DFT results

Compound  Space group  Functional  Coefficient of linear expansion at 300 K averaged over the three principal axes [ppm/K]  Grüneisen constant γ at 300 K  Cp at 300 K [J/(mol K)]  Entropy at 298.15 K [J/(mol K)]
trigonal BeAl₂Rh₃  P3̄m1  DFT (PBEsol)  8.394  1.848  132.84  141.60